CoPt3O6 (space group Cmmm) by derived from the RPA on the spins' coupling (on r²SCAN+U's orbitals) (remark: too small to rank the orders) -> energy gain of the best antiparallel spin arrangement over parallel alignment in the random phase approximation 2 meV per magnetic atom